Cu6SnWSe8 (F-43m), Fe(Sn) center by r²SCAN with HSE06 band edges (remark: further charges may be stable) → transition level above valence band (0/-1) 0.25 eV, transition level below conduction band (0/-1) 0.80 eV